crystal; space group; functional; remark; result
Ag7Pd; Fm-3m, no. 225; r2SCAN+rVV10; -; "unit-cell volume 530.9 Å³; number of atoms in the cell 32"
NaNbN2; P21/c; r2SCAN; -; "volume of the conventional unit cell (Z = 4) 197.0 Å³; volume per atom 12.31 Å³"
CoRu; Pm-3m, no. 221; PBEsol; -; unit-cell volume (2 atoms) 23.97 Å³
SnMg2Cd; F-43m, no. 216; PBE; -; "unit-cell volume 394.2 Å³; number of atoms in the cell 16; volume per atom 24.64 Å³"
SnGa5Mn4; P4/m, no. 83; PBE; -; cell volume V (10 atoms) 153.0 Å³
SnHf3O8; P-43m, no. 215; PET-OMAD-S (machine-learned potential); -; "unit cell volume 131.0 Å³; number of formula units Z 1"
CoPdHf; I4mm, no. 107; BEEF-vdW; -; "unit cell volume 95.94 Å³; number of formula units Z 2"
antiperovskite AlSc3N; -; PET-MAD-S 1.6 (machine-learned potential); -; conventional cell volume (5 atoms) 85.43 Å³
In4P3N; P-43m, no. 215; PBE; -; "volume of the conventional unit cell 188.3 Å³; number of formula units Z 1"
HfAg3F7; R3m, no. 160; PET-MAD-S 1.6 (machine-learned potential); -; "unit cell volume (hexagonal axes) 461.3 Å³; number of atoms in the cell 33"
Sc4Sb3Se; Cmmm, no. 65; r2SCAN+rVV10; -; volume of the unit cell (Z = 2) 382.7 Å³
BiNaSe2; R3m, no. 160; PBEsol; -; "unit cell volume (hexagonal axes) 400.8 Å³; number of atoms in the cell 12; volume per atom 33.40 Å³"
ordered Cd0.125Hg0.5Zn0.375S; R3m, no. 160; PBEsol; -; "conventional cell volume (hexagonal axes, 48 atoms) 1097 Å³; volume per atom 22.86 Å³"
AlAgMg2Ba; I4mm, no. 107; vdW-DF; doubtful: it relaxed to a cell whose proportions differ from the given one's by over 8%; volume of the conventional unit cell (10 atoms) 283.7 Å³
AgCuCo6; Pmm2, no. 25; SevenNet-0 (machine-learned potential); -; volume of the unit cell (Z = 1) 94.84 Å³
Zr3In2S8Br2; C2/m, no. 12; r2SCAN+rVV10; -; "unit-cell volume (Z = 2) 735.6 Å³; volume per atom 24.52 Å³"
Zn2LiNa3S4; Imm2, no. 44; PBEsol; -; "unit-cell volume 388.5 Å³; number of formula units Z 2"
Ag2Al2Se3S; C2; PBEsol; -; "unit-cell volume 369.4 Å³; number of atoms in the cell 16"
Al9Sr19N9; C2/m, no. 12; r2SCAN+rVV10; -; "unit cell volume 3801 Å³; number of formula units Z 4; volume per atom 25.68 Å³"
Zn2FeY3; P4/mmm, no. 123; r2SCAN; -; "unit cell volume 133.2 Å³; number of formula units Z 1"
zinc-blende CdS; -; PBEsol+D3(BJ); -; "cell volume 195.0 Å³; number of atoms in the cell 8"
MgAg2GeSe2Te2; C2, no. 5; HSE06; -; "cell volume V 463.5 Å³; number of formula units Z 2; volume per atom 28.97 Å³"
Sc5Sb4O; Immm, no. 71; r2SCAN; -; "conventional cell volume 450.6 Å³; number of atoms in the cell 20; volume per atom 22.53 Å³"
CsCl-type AlTi; -; rev-vdW-DF2; -; volume of the conventional unit cell (2 atoms) 31.87 Å³